Computed values

Task: estimate the r²SCAN+rVV10 result for La2Ge2Bi (space group Cmmm).
Answer: DOS-weighted average of E − EF over occupied Ge 4p states -3.05 eV, Bi 6s electron count per atom (filled states) 1.7, DOS-weighted average of E − EF over occupied Bi 6s states -10.93 eV, Bi 6p electron count per atom (filled states) 3.4 and DOS-weighted average of E − EF over occupied Bi 6p states -2.49 eV

Q: What does r²SCAN+U give for Pu2K2Cl7 (space group Cmmm)?
A: The DOS-weighted average of E − EF over occupied Cl 3p states is -5.09 eV.